Computed values

* RuIn2O5 (Cc): r2SCAN meta-GGA largest local moment 0.97 Bohr magnetons, magnetization 0.00 T
* VTa9O25 (I-4): r2SCAN meta-GGA distance to the convex hull 0.0 meV/atom, cohesive energy 7.26 eV/atom, density ρ 7.29 g/cm3, E_form (SOC) -3.046 eV/atom
* CuAgBa2Se2F2 (P-4m2): r2SCAN meta-GGA (remark: has imaginary modes; without LO-TO splitting) top zone-centre optical mode 270 cm^-1
* SnCs2F3Br (I4mm): r2SCAN meta-GGA (remark: without LO-TO splitting) top zone-centre optical mode 466 cm^-1
* BaCaSn2 (Pmmn): r2SCAN meta-GGA K0 33 GPa
* AgMgO2 (Cmmm): r2SCAN meta-GGA elastic modulus c44 65.2 GPa, elastic modulus c55 24.0 GPa, elastic modulus c66 18.8 GPa
* TaSr2N3 (Cmc2_1), N_{i}, in the growth environment that most promotes this defect: r2SCAN with HSE06 band edges formation energy at the VBM for charge state +1 2.50 eV, formation energy at the VBM for charge state 0 2.28 eV, formation energy at the VBM for charge state -1 4.28 eV, formation energy at the VBM for charge state -3 11.08 eV
* Ac3TmP2N6 (P-3m1): r2SCAN meta-GGA ΔE(VB1–VB2) 0.43 eV
* FeSn3P6O24 (R3): r2SCAN+U in-plane (ab) electron effective mass 6.5 m_e, electron effective mass along c 4.6 m_e
* Ba4PbSeI2 (P2/m), -4.5% biaxial strain in the (001) plane: PET-OMat-S+D3(BJ) (machine-learned potential) strain energy per atom 16.46 meV/atom, mean in-plane normal stress in the tension-positive convention -1.412 GPa
* Cd2Cu2Ba2S5 (C2/m), In_{Cd}, in the growth environment that most promotes this defect: r2SCAN with HSE06 band edges formation energy at the VBM for charge state +1 -0.49 eV, formation energy at the VBM for charge state -1 2.61 eV
* Zr2N (P4_2/mnm): r2SCAN meta-GGA formation enthalpy -1.38 eV/atom
* Al4NP2As (P3m1): GFN1-xTB (tight binding) wavenumber of the lowest-lying optical phonon at the Brillouin zone centre (negative if imaginary) 48.96 cm^-1
* Mn3MgCuO8 (Cm): r2SCAN+U and HSE06 elastic modulus c11 195 GPa, elastic modulus c12 84.5 GPa, elastic modulus c13 105 GPa, elastic modulus c22 256 GPa, elastic modulus c23 73.3 GPa, elastic modulus c33 227 GPa
* MgFeRhO4 (P4122), at 600 K: r2SCAN+U lattice thermal conductivity along the a axis 10 W/mK, lattice thermal conductivity along the b axis 10 W/mK, κph ∥ c 11 W/mK
* NpO2Br2 (I4/mmm): r2SCAN+rVV10 EFG tensor eigenvalue Vzz for O 4.80 ×10²¹ V/m², EFG asymmetry parameter η at the O site 0.35, O quadrupolar coupling constant CQ (absolute value) 2.97 MHz, position of the highest-frequency peak in the oxygen NQR spectrum 0.871 MHz, EFG tensor eigenvalue Vzz for Br 19.1 ×10²¹ V/m², EFG asymmetry parameter η at the Br site 0.00